## zinc-blende InN, (110) in-plane biaxial strain of -1.5%
GFN1-xTB (tight binding) results
lowest optical phonon at the zone centre (negative if imaginary): 430.1 cm⁻¹

## Cu4Mo5O17 (P-1), electrons
HSE06+SOC results
remark: The electrons are so heavy that they may hop rather than move in bands, which the calculation assumes
highest power factor over relaxation time (300 K): 4.3 ×10¹⁰ W/(m K² s)
highest power factor over relaxation time (600 K): 5.0 ×10¹⁰ W/(m K² s)
highest power factor over relaxation time (900 K): 5.7 ×10¹⁰ W/(m K² s)